Computed values

- C13H20Br2O5 in P1: r2SCAN+rVV10 bulk/shear modulus ratio 2.99, longitudinal wave velocity 3.01 km s⁻¹, transverse acoustic velocity 1.45 km s⁻¹, vm 1.63 km s⁻¹, Debye temp. 229 K, κ_min 0.74 W/m·K
- NaGaCl4 in P212121: r2SCAN and r2SCAN+rVV10 (remark: signs depend on the cell's orientation) ionic contribution to the electro-optic coefficient r41 -0.31 pm/V, ionic contribution to the electro-optic coefficient r63 0.46 pm/V, ionic contribution to the electro-optic coefficient r52 0.25 pm/V